Calculated properties

- Bi2CoPtO8 in Cmmm: r2SCAN+U bulk resistivity times mean free path along the axis where the product is largest 545 ×10⁻¹⁶ Ω m²
- InPd6La2 in P-3m1: r2SCAN elastic stiffness constant C11 172 GPa, elastic stiffness constant C12 79.4 GPa, elastic stiffness constant C13 80.9 GPa, elastic stiffness constant C33 128 GPa, elastic stiffness constant C44 21.8 GPa, elastic stiffness constant C14 6.8 GPa
- HfAl2Sr3O8 in P-3m1: HSE06 theoretical bandgap 5.2 eV
- WCr2BiO8 in Cmmm: r2SCAN+U theoretical bandgap 0.0 eV
- Ta3TiC2Sn2 in P3m1, neutral carbon vacancy defect (Vac_C) (next to 6 Ta), 32-atom supercell: r2SCAN density of electronic states g(E) within roughly 0.4 eV on either side of the Fermi level 0.504 states/eV per atom
- AlPdNb in P63/mmc: PBEsol single-crystal elastic constant C33 264.0 GPa, single-crystal elastic constant C44 34.92 GPa, direction-averaged Drude plasma frequency 5.108 eV, bare in-plane plasma frequency ωp,ab 3.493 eV, intraband plasma frequency ωp (E ∥ c) 7.340 eV, orientation-averaged ρλ product 9.566 10⁻¹⁶ Ω m²
- Pt8CoFe2 in C2/m: r2SCAN + SOC spin magnetisation 0.84 T
- Ca6Sr5Ba in Immm: r2SCAN density ρ 2.24 g cm⁻³
- ReHfSi in P-62m: r2SCAN density ρ 13.91 g cm⁻³, decomposition energy (negative if stable) -226 meV atom⁻¹, atomisation energy per atom 7.01 eV/atom, D(EF) 0.22 per eV per atom
- Sn9CaSr2 in P4/mmm: r2SCAN mean Bader atomic volume of strontium 18.8 Å^3, mean Bader atomic volume of calcium 14.6 Å^3, mean Bader atomic volume of tin 31.3 Å^3
- (13-3)-oriented β-TiLi2O3 surface in C2/c: r2SCAN+rVV10 surface IP 6.2 eV
- Ba2F5 in Ibam: r2SCAN a-axis length 6.944 Å, unit cell dimension b 13.70 Å, cell parameter along the c axis 4.952 Å
- TlTiSbO6 in P312: r2SCAN shifted to the HSE06 gap direct absorption edge (α = 1 μm⁻¹) 3.31 eV, theoretical excess of the optical onset over the energy gap 0.33 eV, direct absorption edge (α = 10 μm⁻¹) 4.02 eV, direct optical absorption coefficient α at λ = 589 nm 0.00 per μm, ideal solar cell efficiency for a 0.5 μm thick absorber with direct absorption only 1.9 %
- sulvanite-type NbCu3S4, CB electrons: HSE06 + SOC Seebeck coefficient at 600 K and a carrier concentration of 1e+18 cm⁻³ -703 μV K⁻¹, Seebeck coefficient at 600 K and a carrier concentration of 1e+19 cm⁻³ -504 μV K⁻¹, Seebeck coefficient at 600 K and a carrier concentration of 1e+20 cm⁻³ -308 μV K⁻¹, Seebeck coefficient at 600 K and a carrier concentration of 1e+21 cm⁻³ -128 μV K⁻¹
- NiRh2Sb in Pmmn: r2SCAN Rh 4d contribution to N(EF) in states per eV per Rh atom 0.69, Ni 3d contribution to N(EF) in states per eV per Ni atom 1.08, Sb 5s contribution to N(EF) in states per eV per Sb atom 0.024, Sb 5p contribution to N(EF) in states per eV per Sb atom 0.23
- Ga7BN8 in Cm, CB electrons: r2SCAN + SOC largest ratio of power factor to scattering time at 300 K 1.9 ×10¹⁰ W/(m K² s), largest ratio of power factor to scattering time at 600 K 5.3 ×10¹⁰ W/(m K² s), largest ratio of power factor to scattering time at 900 K 9.4 ×10¹⁰ W/(m K² s)
- chalcopyrite InLiTe2: r2SCAN+rVV10 lattice thermal conductivity along the a axis at 300 K from the Boltzmann transport equation with r2SCAN 3.96 W/m-K, κL along b at 300 K (r2SCAN, phonon BTE) 3.96 W/m-K, c-axis lattice thermal conductivity at 300 K from the Boltzmann transport equation with r2SCAN 5.25 W/m-K, phonon mean free path at 50% cumulative lattice thermal conductivity at 300 K (BTE, r2SCAN) 110.3 nm, Tr(κL)/3 of the isotopically pure material at 300 K (BTE, r2SCAN functional) 4.46 W/m-K, Γ_4ph/Γ_total of heat-carrying phonons at 300 K (r2SCAN, BTE) 24.1 %
- Ni3La2As4 in P-4m2: r2SCAN ε2^inter(3 eV) 11, ε2^inter(5 eV) 11
- Al6PdCa2 in P-3m1: r2SCAN reflectance dip wavelength 530 nm, reflectance at the dip 58 %
- AgScBaTeSe2 in Cmc21: r2SCAN+D3(BJ)-ATM electron effective mass 0.71 m_e
- IrFeY2Si2 in P-4m2: r2SCAN total spin moment M_spin with spin–orbit coupling (SOC) 0.10 μB per formula unit
- Cs2NiAs2 in Cmcm: r2SCAN+rVV10 NN Ni–As separation 2.34 Å, NN Cs–Ni separation 3.37 Å, NN Cs–As separation 3.59 Å
- Cu5BaP3 in Cmcm: r2SCAN mean ε2 over 800–2500 nm (interband only, no Drude term) 20
- SnNi12Ti3 in P4/mmm: r2SCAN Ti 3d contribution to N(EF) in states per eV per Ti atom 0.080, Ni 3d contribution to N(EF) in states per eV per Ni atom 0.082, Sn 5s contribution to N(EF) in states per eV per Sn atom 0.014, Sn 5p contribution to N(EF) in states per eV per Sn atom 0.22